First-principles data

| Formula | Symmetry | Case | Functional | Work function φ [eV] |
|---|---|---|---|---|
| (0 1 0) intermetallic LuPd surface | No. 63 | - | r²SCAN+rVV10 | 3.3 |
| (101̄0) ordered W₁.₅Mo₁.₅Al surface | No. 155 | 10.1 Å thick layer | HSE06 | 4.4 |
| HfSeTe | Pm | sheet, 2 layers | MS-B86bl | 4.8 |
| (1 1 1) intermetallic ScRhZn₄ surface | No. 216 | Sc termination above Zn | r2SCAN | 3.6 |
| gadolinium vanadium oxide (Gd₂V₂O₇) | No. 227 | (1 1 1) surface plane, 3 O termination above GdV₃ | r2SCAN | 3.2 |
| (101̄0) intermetallic ScFe₆Sn₆ surface | No. 191 | 2 Sn termination above 4 Fe | r2SCAN | 4.6 |
| (1 1 1) B2 MnRh surface | - | Rh termination above Mn | r2SCAN | 4.4 |
| (1 0 0) intermetallic V₂W₂Mo₃ surface | No. 12 | V termination above Mo | r2SCAN | 3.9 |
| (1 0 0) intermetallic CaNi₂In₂ surface | No. 139 | 8.6 Å thick layer | vdW-DF | 3.6 |
| (1 0 0) Ge2 N1 Ru2 Sr2 surface | No. 12 | N termination above Sr | r2SCAN | 2.5 |
| hafnium titanium oxide (HfTi₂O) | No. 65 | (1 1 0) surface plane, Ti termination above O | r2SCAN | 3.7 |
| MgCu2In | Fm-3m | (110) surface, 6.6 Å film | r2SCAN | 4.4 |
| (1 1 1) As3 Ga4 N1 surface | No. 215 | 3 Ga termination above As₃N | r2SCAN | 4.0 |
| (1 1 0) intermetallic TiRhCuSn surface | No. 216 | 6.6 Å thick layer | r²SCAN+SOC | 4.5 |
| (1 1 0) intermetallic UNi₄Sn surface | No. 216 | UNi₂Sn termination above 2 Ni | r2SCAN | 3.8 |
| (112̄0) P1 Te1 Y2 surface | No. 194 | 6.1 Å thick layer | r2SCAN | 3.3 |
| (0 0 1) intermetallic VRh₂ surface | No. 62 | 15.3 Å thick layer | r2SCAN | 4.4 |
| magnesium scandium sulfide (MgScS₂) | No. 166 | (112̄0) surface plane, 5.4 Å thick layer | r²SCAN+rVV10 | 3.0 |
| TmAuGa2 | Cmcm | (010) surface | r2SCAN | 4.5 |
| ZrCoPt2 | - | (100) film, about 8 Å thick ({110} on the underlying tetragonal axes) | r2SCAN | 4.4 |
| (0 0 1) Si1 Te1 Ti1 surface | No. 129 | - | r²SCAN+rVV10 | 5.0 |
| platinum silicide (Pt₆Si₅) | No. 11 | (1 0 3) surface plane | r2SCAN | 4.8 |
| (1 0 1) intermetallic CaMgAg surface | No. 62 | CaAg termination above Ca | r2SCAN | 3.0 |
| silver aluminum telluride (Ag₂AlTe₃) | No. 9 | (0 1 0) surface plane, 13.3 Å thick layer | r²SCAN+SOC | 5.6 |